Simulation summary

DFT-r2SCAN predicts that the calcium uranium zirconium phosphide Ca₃UZr₂P₆ (#12) has a dNN(Zr–P) of 2.69 Å, a dNN(U–P) of 2.74 Å and a dNN(Ca–P) of 2.88 Å. DFT-r2SCAN gives Fe₂Co₃PdNi₂ intermetallic (#65) (remark: without LO-TO splitting) a highest Γ-point phonon frequency of 282 1/cm.